compound & symmetry & system & method & result \\
\hline
Tl$_3$TiCl$_6$ & P2$_1$/c, monoclinic & - & r2SCAN+U+rVV10 & hole mass 7° off [10$\bar{1}$] 2.9 m_0; hole mass 26° off [101] 9.2 m_0; hole effective mass along [010] 9.6 m_0 \\
zircon (ZrSiO$_4$) & - & N–F complex (NO–FO) & DFT (r2SCAN) & metastable transition level (4+/3+) above E$_v$ -0.35 eV; metastable triple donor level (3+/2+) above E$_v$ 0.04 eV; metastable acceptor level (0/−) above E$_v$ 5.25 eV \\
MgS0.875Se0.125/ZnSe on GaAs(001) & - & - & HSE06 + spin-orbit coupling & ΔE$_c$ (ZnSe relative to MgS$_{0.875}$Se$_{0.125}$) -0.528 eV; ΔE$_v$ (MgS$_{0.875}$Se$_{0.125}$ relative to ZnSe) -1.388 eV; calculated band gap of MgS$_{0.875}$Se$_{0.125}$ 4.234 eV; calculated band gap of ZnSe 2.318 eV \\
SrGa$_2$Se$_2$S$_2$ & Cccm, orthorhombic & - & r2SCAN+rVV10 & bulk/shear modulus ratio 1.61; speed of longitudinal sound waves 4.10 km s⁻¹; transverse elastic wave velocity v$_t$ 2.39 km s⁻¹; average sound speed v$_{avg}$ 2.65 km s⁻¹; Debye temperature (Θ$_D$) 270 K; minimum lattice thermal conductivity 0.58 W/m·K \\